{"compound": "Pd5InAs", "space_group": "P4/mmm", "system": "electrons", "method": "r2SCAN + spin-orbit coupling", "remark": "The undoped crystal's own electrons and holes change the coefficient by 10 μV/K or more up to 10²¹ per cm³ at 300 K, up to 10²¹ at 600 K and up to 10²¹ at 900 K, and the second set's often at heavier doping and lower temperature too. Those values hang on the overlap, and on giving electrons and holes the same relaxation time. r2SCAN can close a real gap", "thermoelectric power (TEP) at 900 K with doping of 1e+18 per cubic centimetre [uV/K]": 0, "thermoelectric power (TEP) at 900 K with doping of 1e+19 per cubic centimetre [uV/K]": 0, "thermoelectric power (TEP) at 900 K with doping of 1e+20 per cubic centimetre [uV/K]": -1, "thermoelectric power (TEP) at 900 K with doping of 1e+21 per cubic centimetre [uV/K]": -11}
{"compound": "Ba2CaSnS4", "space_group": "P2/m, no. 10", "system": "electron transport", "method": "r2SCAN + spin-orbit coupling", "thermoelectric power (TEP) at 900 K with doping of 1e+18 per cubic centimetre [uV/K]": -656, "thermoelectric power (TEP) at 900 K with doping of 1e+19 per cubic centimetre [uV/K]": -459, "thermoelectric power (TEP) at 900 K with doping of 1e+20 per cubic centimetre [uV/K]": -266, "thermoelectric power (TEP) at 900 K with doping of 1e+21 per cubic centimetre [uV/K]": -105}
{"compound": "PtF4", "space_group": "Fdd2", "system": "electrons", "method": "r2SCAN + spin-orbit coupling", "remark": "The electrons are so heavy that they may hop rather than move in bands, which the calculation assumes", "thermoelectric power (TEP) at 900 K with doping of 1e+18 per cubic centimetre [uV/K]": -848, "thermoelectric power (TEP) at 900 K with doping of 1e+19 per cubic centimetre [uV/K]": -655, "thermoelectric power (TEP) at 900 K with doping of 1e+20 per cubic centimetre [uV/K]": -457, "thermoelectric power (TEP) at 900 K with doping of 1e+21 per cubic centimetre [uV/K]": -257}
{"compound": "Bi2O2S", "space_group": "I4/mmm, no. 139", "system": "electron transport", "method": "HSE06 + spin-orbit coupling", "thermoelectric power (TEP) at 900 K with doping of 1e+18 per cubic centimetre [uV/K]": -463, "thermoelectric power (TEP) at 900 K with doping of 1e+19 per cubic centimetre [uV/K]": -274, "thermoelectric power (TEP) at 900 K with doping of 1e+20 per cubic centimetre [uV/K]": -129}
{"compound": "CsCa(CO3)F", "space_group": "P-62m, no. 189", "system": "electron transport", "method": "r2SCAN + spin-orbit coupling", "thermoelectric power (TEP) at 900 K with doping of 1e+18 per cubic centimetre [uV/K]": -564, "thermoelectric power (TEP) at 900 K with doping of 1e+19 per cubic centimetre [uV/K]": -367, "thermoelectric power (TEP) at 900 K with doping of 1e+20 per cubic centimetre [uV/K]": -180, "thermoelectric power (TEP) at 900 K with doping of 1e+21 per cubic centimetre [uV/K]": -54}
{"compound": "BaSbO2Cl", "space_group": "Cmcm, no. 63", "system": "electron transport", "method": "r2SCAN + spin-orbit coupling", "thermoelectric power (TEP) at 900 K with doping of 1e+18 per cubic centimetre [uV/K]": -682, "thermoelectric power (TEP) at 900 K with doping of 1e+19 per cubic centimetre [uV/K]": -483, "thermoelectric power (TEP) at 900 K with doping of 1e+20 per cubic centimetre [uV/K]": -286, "thermoelectric power (TEP) at 900 K with doping of 1e+21 per cubic centimetre [uV/K]": -100}
{"compound": "ScAlTeO6", "space_group": "P-31c", "system": "electrons", "method": "HSE06 + spin-orbit coupling", "thermoelectric power (TEP) at 900 K with doping of 1e+18 per cubic centimetre [uV/K]": -754, "thermoelectric power (TEP) at 900 K with doping of 1e+19 per cubic centimetre [uV/K]": -556, "thermoelectric power (TEP) at 900 K with doping of 1e+20 per cubic centimetre [uV/K]": -359, "thermoelectric power (TEP) at 900 K with doping of 1e+21 per cubic centimetre [uV/K]": -172}
{"compound": "Hf2Ni2GaBi", "space_group": "I-42d", "system": "electrons", "method": "r2SCAN + spin-orbit coupling", "remark": "The undoped crystal's own electrons and holes change the coefficient by 10 μV/K or more up to 10¹⁹ per cm³ at 600 K and up to 10²⁰ at 900 K, and the second set's often at heavier doping and lower temperature too. Those values hang on the gap, and on giving electrons and holes the same relaxation time. HSE06 gives these bands a gap of 0.42 eV", "thermoelectric power (TEP) at 900 K with doping of 1e+18 per cubic centimetre [uV/K]": -108, "thermoelectric power (TEP) at 900 K with doping of 1e+19 per cubic centimetre [uV/K]": -193, "thermoelectric power (TEP) at 900 K with doping of 1e+20 per cubic centimetre [uV/K]": -284, "thermoelectric power (TEP) at 900 K with doping of 1e+21 per cubic centimetre [uV/K]": -128}
{"compound": "Mg2HgCdSe4", "space_group": "I-42m, no. 121", "system": "p-type transport", "method": "HSE06 + spin-orbit coupling", "thermoelectric power (TEP) at 900 K with doping of 1e+18 per cubic centimetre [uV/K]": 708, "thermoelectric power (TEP) at 900 K with doping of 1e+19 per cubic centimetre [uV/K]": 510, "thermoelectric power (TEP) at 900 K with doping of 1e+20 per cubic centimetre [uV/K]": 316, "thermoelectric power (TEP) at 900 K with doping of 1e+21 per cubic centimetre [uV/K]": 148}
{"compound": "montebrasite (LiAl(PO4)(OH))", "system": "electron transport", "method": "r2SCAN + spin-orbit coupling", "thermoelectric power (TEP) at 900 K with doping of 1e+18 per cubic centimetre [uV/K]": -552, "thermoelectric power (TEP) at 900 K with doping of 1e+19 per cubic centimetre [uV/K]": -355, "thermoelectric power (TEP) at 900 K with doping of 1e+20 per cubic centimetre [uV/K]": -170}
{"compound": "Bi(HSeO3)(SeO3)", "space_group": "Cmc21, no. 36", "system": "p-type transport", "method": "HSE06 + spin-orbit coupling", "thermoelectric power (TEP) at 900 K with doping of 1e+18 per cubic centimetre [uV/K]": 796, "thermoelectric power (TEP) at 900 K with doping of 1e+19 per cubic centimetre [uV/K]": 598, "thermoelectric power (TEP) at 900 K with doping of 1e+20 per cubic centimetre [uV/K]": 400, "thermoelectric power (TEP) at 900 K with doping of 1e+21 per cubic centimetre [uV/K]": 208}
{"compound": "K2PtTe2", "space_group": "Immm, no. 71", "system": "electron transport", "method": "r2SCAN + spin-orbit coupling", "remark": "The undoped crystal's own electrons and holes change the coefficient by 10 μV/K or more up to 10¹⁸ per cm³ at 900 K, and the second set's often at heavier doping and lower temperature too. Those values hang on the gap, and on giving electrons and holes the same relaxation time. r2SCAN usually makes a gap too narrow. HSE06 gives these bands a gap of 1.39 eV", "thermoelectric power (TEP) at 900 K with doping of 1e+18 per cubic centimetre [uV/K]": -506, "thermoelectric power (TEP) at 900 K with doping of 1e+19 per cubic centimetre [uV/K]": -480, "thermoelectric power (TEP) at 900 K with doping of 1e+20 per cubic centimetre [uV/K]": -286, "thermoelectric power (TEP) at 900 K with doping of 1e+21 per cubic centimetre [uV/K]": -98}
{"compound": "K2La2Ti3O10", "space_group": "I4/mmm, no. 139", "system": "electron transport", "method": "HSE06 + spin-orbit coupling", "thermoelectric power (TEP) at 900 K with doping of 1e+18 per cubic centimetre [uV/K]": -560, "thermoelectric power (TEP) at 900 K with doping of 1e+19 per cubic centimetre [uV/K]": -362, "thermoelectric power (TEP) at 900 K with doping of 1e+20 per cubic centimetre [uV/K]": -166}
{"compound": "AgC2O2", "space_group": "P21/c, no. 14", "system": "electron transport", "method": "r2SCAN + spin-orbit coupling", "thermoelectric power (TEP) at 900 K with doping of 1e+18 per cubic centimetre [uV/K]": -569, "thermoelectric power (TEP) at 900 K with doping of 1e+19 per cubic centimetre [uV/K]": -371, "thermoelectric power (TEP) at 900 K with doping of 1e+20 per cubic centimetre [uV/K]": -183}
{"compound": "Bi6TiO8(PO4)2", "space_group": "C2, no. 5", "system": "p-type transport", "method": "r2SCAN + spin-orbit coupling", "remark": "The holes are so heavy that they may hop rather than move in bands, which the calculation assumes", "thermoelectric power (TEP) at 900 K with doping of 1e+18 per cubic centimetre [uV/K]": 839, "thermoelectric power (TEP) at 900 K with doping of 1e+19 per cubic centimetre [uV/K]": 640, "thermoelectric power (TEP) at 900 K with doping of 1e+20 per cubic centimetre [uV/K]": 442, "thermoelectric power (TEP) at 900 K with doping of 1e+21 per cubic centimetre [uV/K]": 243}
{"compound": "ilmenite-type ZnTiO3", "space_group": "R-3", "system": "electrons", "method": "HSE06 + spin-orbit coupling", "thermoelectric power (TEP) at 900 K with doping of 1e+18 per cubic centimetre [uV/K]": -870, "thermoelectric power (TEP) at 900 K with doping of 1e+19 per cubic centimetre [uV/K]": -671, "thermoelectric power (TEP) at 900 K with doping of 1e+20 per cubic centimetre [uV/K]": -473, "thermoelectric power (TEP) at 900 K with doping of 1e+21 per cubic centimetre [uV/K]": -273}
{"compound": "BiInO2", "space_group": "P63/mmc, no. 194", "system": "electron transport", "method": "r2SCAN + spin-orbit coupling", "remark": "The undoped crystal's own electrons and holes change the coefficient by 10 μV/K or more up to 10²¹ per cm³ at 300 K, up to 10²¹ at 600 K and up to 10²¹ at 900 K, and the second set's often at heavier doping and lower temperature too. Those values, of which some even have their sign reversed, hang on the overlap, and on giving electrons and holes the same relaxation time. r2SCAN can close a real gap", "thermoelectric power (TEP) at 900 K with doping of 1e+18 per cubic centimetre [uV/K]": 1, "thermoelectric power (TEP) at 900 K with doping of 1e+19 per cubic centimetre [uV/K]": 1, "thermoelectric power (TEP) at 900 K with doping of 1e+20 per cubic centimetre [uV/K]": 2, "thermoelectric power (TEP) at 900 K with doping of 1e+21 per cubic centimetre [uV/K]": 4}
{"compound": "TaO2F", "space_group": "Imma, no. 74", "system": "p-type transport", "method": "HSE06 + spin-orbit coupling", "thermoelectric power (TEP) at 900 K with doping of 1e+18 per cubic centimetre [uV/K]": 800, "thermoelectric power (TEP) at 900 K with doping of 1e+19 per cubic centimetre [uV/K]": 602, "thermoelectric power (TEP) at 900 K with doping of 1e+20 per cubic centimetre [uV/K]": 404, "thermoelectric power (TEP) at 900 K with doping of 1e+21 per cubic centimetre [uV/K]": 208}
{"compound": "Ca2VO3(AsO4)", "space_group": "Cm, no. 8", "system": "electron transport", "method": "r2SCAN + spin-orbit coupling", "remark": "The electrons are so heavy that they may hop rather than move in bands, which the calculation assumes", "thermoelectric power (TEP) at 900 K with doping of 1e+18 per cubic centimetre [uV/K]": -866, "thermoelectric power (TEP) at 900 K with doping of 1e+19 per cubic centimetre [uV/K]": -667, "thermoelectric power (TEP) at 900 K with doping of 1e+20 per cubic centimetre [uV/K]": -469, "thermoelectric power (TEP) at 900 K with doping of 1e+21 per cubic centimetre [uV/K]": -268}
{"compound": "Rb3BAs2", "space_group": "C2/c", "system": "holes", "method": "HSE06 + spin-orbit coupling", "thermoelectric power (TEP) at 900 K with doping of 1e+18 per cubic centimetre [uV/K]": 732, "thermoelectric power (TEP) at 900 K with doping of 1e+19 per cubic centimetre [uV/K]": 534, "thermoelectric power (TEP) at 900 K with doping of 1e+20 per cubic centimetre [uV/K]": 337, "thermoelectric power (TEP) at 900 K with doping of 1e+21 per cubic centimetre [uV/K]": 149}
{"compound": "In2SnS", "space_group": "I-42d, no. 122", "system": "p-type transport", "method": "HSE06 + spin-orbit coupling", "thermoelectric power (TEP) at 900 K with doping of 1e+18 per cubic centimetre [uV/K]": -119, "thermoelectric power (TEP) at 900 K with doping of 1e+19 per cubic centimetre [uV/K]": -34, "thermoelectric power (TEP) at 900 K with doping of 1e+20 per cubic centimetre [uV/K]": 310, "thermoelectric power (TEP) at 900 K with doping of 1e+21 per cubic centimetre [uV/K]": 170}
{"compound": "Cd2SeS", "space_group": "P-4m2, no. 115", "system": "p-type transport", "method": "HSE06 + spin-orbit coupling", "thermoelectric power (TEP) at 900 K with doping of 1e+18 per cubic centimetre [uV/K]": 700, "thermoelectric power (TEP) at 900 K with doping of 1e+19 per cubic centimetre [uV/K]": 502, "thermoelectric power (TEP) at 900 K with doping of 1e+20 per cubic centimetre [uV/K]": 310, "thermoelectric power (TEP) at 900 K with doping of 1e+21 per cubic centimetre [uV/K]": 150}
{"compound": "Ag2ZrTeO6", "space_group": "R-3, no. 148", "system": "p-type transport", "method": "HSE06 + spin-orbit coupling", "thermoelectric power (TEP) at 900 K with doping of 1e+18 per cubic centimetre [uV/K]": 878, "thermoelectric power (TEP) at 900 K with doping of 1e+19 per cubic centimetre [uV/K]": 680, "thermoelectric power (TEP) at 900 K with doping of 1e+20 per cubic centimetre [uV/K]": 482, "thermoelectric power (TEP) at 900 K with doping of 1e+21 per cubic centimetre [uV/K]": 285}
{"compound": "Si", "system": "electron transport", "method": "r2SCAN + spin-orbit coupling", "remark": "The undoped crystal's own electrons and holes change the coefficient by 10 μV/K or more up to 10¹⁹ per cm³ at 900 K, and the second set's often at heavier doping and lower temperature too. Those values hang on the gap, and on giving electrons and holes the same relaxation time. r2SCAN usually makes a gap too narrow. HSE06 gives these bands a gap of 1.13 eV", "thermoelectric power (TEP) at 900 K with doping of 1e+18 per cubic centimetre [uV/K]": -242, "thermoelectric power (TEP) at 900 K with doping of 1e+19 per cubic centimetre [uV/K]": -454, "thermoelectric power (TEP) at 900 K with doping of 1e+20 per cubic centimetre [uV/K]": -279, "thermoelectric power (TEP) at 900 K with doping of 1e+21 per cubic centimetre [uV/K]": -122}
{"compound": "chalcopyrite CuGaS2", "system": "electron transport", "method": "r2SCAN + spin-orbit coupling", "thermoelectric power (TEP) at 900 K with doping of 1e+18 per cubic centimetre [uV/K]": -425, "thermoelectric power (TEP) at 900 K with doping of 1e+19 per cubic centimetre [uV/K]": -235, "thermoelectric power (TEP) at 900 K with doping of 1e+20 per cubic centimetre [uV/K]": -92}
{"compound": "BaCa2P2", "space_group": "P-3m1, no. 164", "system": "electron transport", "method": "r2SCAN + spin-orbit coupling", "thermoelectric power (TEP) at 900 K with doping of 1e+18 per cubic centimetre [uV/K]": -679, "thermoelectric power (TEP) at 900 K with doping of 1e+19 per cubic centimetre [uV/K]": -481, "thermoelectric power (TEP) at 900 K with doping of 1e+20 per cubic centimetre [uV/K]": -286, "thermoelectric power (TEP) at 900 K with doping of 1e+21 per cubic centimetre [uV/K]": -113}
{"compound": "CuScSeS", "space_group": "C2/m, no. 12", "system": "electron transport", "method": "HSE06 + spin-orbit coupling", "thermoelectric power (TEP) at 900 K with doping of 1e+18 per cubic centimetre [uV/K]": -733, "thermoelectric power (TEP) at 900 K with doping of 1e+19 per cubic centimetre [uV/K]": -535, "thermoelectric power (TEP) at 900 K with doping of 1e+20 per cubic centimetre [uV/K]": -338, "thermoelectric power (TEP) at 900 K with doping of 1e+21 per cubic centimetre [uV/K]": -159}
{"compound": "Y3GaS6", "space_group": "Cmc21, no. 36", "system": "p-type transport", "method": "r2SCAN + spin-orbit coupling", "thermoelectric power (TEP) at 900 K with doping of 1e+18 per cubic centimetre [uV/K]": 760, "thermoelectric power (TEP) at 900 K with doping of 1e+19 per cubic centimetre [uV/K]": 562, "thermoelectric power (TEP) at 900 K with doping of 1e+20 per cubic centimetre [uV/K]": 366, "thermoelectric power (TEP) at 900 K with doping of 1e+21 per cubic centimetre [uV/K]": 186}
{"compound": "Ag2PO3F", "space_group": "C2/c, no. 15", "system": "p-type transport", "method": "r2SCAN + spin-orbit coupling", "remark": "The undoped crystal's own electrons and holes change the coefficient by 10 μV/K or more up to 10¹⁸ per cm³ at 900 K, and the second set's often at heavier doping and lower temperature too. Those values hang on the gap, and on giving electrons and holes the same relaxation time. r2SCAN usually makes a gap too narrow. HSE06 gives these bands a gap of 2.65 eV; The holes are so heavy that they may hop rather than move in bands, which the calculation assumes", "thermoelectric power (TEP) at 900 K with doping of 1e+18 per cubic centimetre [uV/K]": 559, "thermoelectric power (TEP) at 900 K with doping of 1e+19 per cubic centimetre [uV/K]": 603, "thermoelectric power (TEP) at 900 K with doping of 1e+20 per cubic centimetre [uV/K]": 407, "thermoelectric power (TEP) at 900 K with doping of 1e+21 per cubic centimetre [uV/K]": 203}
{"compound": "Ba2ZrSnO6", "space_group": "Fm-3m", "system": "electrons", "method": "r2SCAN + spin-orbit coupling", "thermoelectric power (TEP) at 900 K with doping of 1e+18 per cubic centimetre [uV/K]": -660, "thermoelectric power (TEP) at 900 K with doping of 1e+19 per cubic centimetre [uV/K]": -462, "thermoelectric power (TEP) at 900 K with doping of 1e+20 per cubic centimetre [uV/K]": -272, "thermoelectric power (TEP) at 900 K with doping of 1e+21 per cubic centimetre [uV/K]": -131}
{"compound": "ZnIn2SeS3", "space_group": "P1, no. 1", "system": "p-type transport", "method": "r2SCAN + spin-orbit coupling", "thermoelectric power (TEP) at 900 K with doping of 1e+18 per cubic centimetre [uV/K]": 721, "thermoelectric power (TEP) at 900 K with doping of 1e+19 per cubic centimetre [uV/K]": 523, "thermoelectric power (TEP) at 900 K with doping of 1e+20 per cubic centimetre [uV/K]": 331, "thermoelectric power (TEP) at 900 K with doping of 1e+21 per cubic centimetre [uV/K]": 167}
{"compound": "Mg2SnF6", "space_group": "P-31m, no. 162", "system": "p-type transport", "method": "r2SCAN + spin-orbit coupling", "thermoelectric power (TEP) at 900 K with doping of 1e+18 per cubic centimetre [uV/K]": 767, "thermoelectric power (TEP) at 900 K with doping of 1e+19 per cubic centimetre [uV/K]": 569, "thermoelectric power (TEP) at 900 K with doping of 1e+20 per cubic centimetre [uV/K]": 372, "thermoelectric power (TEP) at 900 K with doping of 1e+21 per cubic centimetre [uV/K]": 187}